Simulation summary

Crystal	Space group	Case	Functional	Remark	Result
cubic Rh3Cr	Pm-3m, #221	-	r2SCAN meta-GGA	-	electronic DOS at the Fermi energy 0.95 per eV per atom
monoclinic Sn2BrCl3	C2/m, #12	-	HSE06 hybrid DFT	-	calculated direct gap Eg^dir 3.35 eV; calculated band gap including spin-orbit coupling 3.23 eV; calculated minimum direct band gap with spin-orbit coupling 3.30 eV
tetragonal YLaO2Br2	P4mm, #99	-	r2SCAN+rVV10	-	CBM effective mass 0.97 mₑ
rhombohedral Y8CN3	R-3m, #166	-	r2SCAN+rVV10	-	calculated single-layer band gap 0.00 eV
Gd3BS6	Cmc21	-	r2SCAN meta-GGA	-	first-neighbor distance r(B–S) 1.95 Å; first-neighbor distance r(Gd–S) 2.67 Å
Cu3Au(111) on MoO2(−101) (tugarinovite structure)	-	-	r2SCAN+rVV10	-	work of separation (WoS) 0.91 J m⁻²; metal–substrate work of adhesion Wa (not exceeding 2σ_metal) 0.91 J m⁻²; contact angle 116 deg; interface distance d_int 1.44 Å
ScAu2Al	Fm-3m	-	r2SCAN meta-GGA	-	TCR at 300 K 0.34 % per K; 77 K resistivity 9.3 micro-ohm cm; electrical resistivity ρ at 300 K of a 8 nm wire oriented along the most favourable of the three axes 49 micro-ohm cm; current-weighted electron mean free path at 300 K 2.9 nm; Drude relaxation time at 300 K 3.1 fs; electronic thermal conductivity κe at 300 K estimated using the Wiedemann-Franz law 18 W/(m K)
monoclinic PtY6Se5	C2/m, #12	-	r2SCAN meta-GGA	-	elastic stiffness constant C44 55.8 GPa; elastic stiffness constant C55 56.0 GPa; elastic stiffness constant C66 44.7 GPa; elastic stiffness constant C15 -16.3 GPa; elastic stiffness constant C25 15.8 GPa; elastic stiffness constant C35 -1.0 GPa
orthorhombic GaCuTeS	I2_12_12_1, #24	temperature: 600, bands: hse06, carriers: holes, doping: 19	perturbation theory (r2SCAN)	-	clamped-ion permittivity ε∞ used for AMSET transport calculations 9.7
trigonal Ba3Si6O9N4	P3, #143	-	r2SCAN meta-GGA	signs depend on the cell's orientation	e11 -0.02 C m⁻²; e14 0.02 C m⁻²; e15 0.21 C m⁻²; e22 -0.06 C m⁻²; e31 0.00 C m⁻²; e33 -0.23 C m⁻²
Na2LiAsBr6	R3	-	HSE06 hybrid DFT	-	calculated energy band gap 4.0 eV
tetragonal Ni14MoV	P4/mmm, #123	-	r2SCAN meta-GGA	-	enthalpy of formation 0.0 eV atom⁻¹